According to DFT-r2SCAN, the (010) surface plane of Sc4Sb3Te in Cmmm, #65 has an adsorption energy of the undissociated CO2 molecule with the r²SCAN meta-GGA of -0.90 eV.